We ran DFT-LDA on BN (space group P-6m2, #187) and found that its unit cell volume (Z = 2) is 34.48 Å³.
We ran DFT (r2SCAN) on PdInF5 (space group C2/c, #15) and found that its unit cell volume is 418.6 Å³ and its number of formula units Z is 4.
We ran DFT (r2SCAN) on Rb2Si3B2O10 (space group Cc, #9) and found that its unit cell volume is 892.2 Å³ and its number of atoms in the cell is 68.
We ran DFT-LDA on rock-salt InAs and found that its unit cell volume is 177.2 Å³ and its number of atoms in the cell is 8.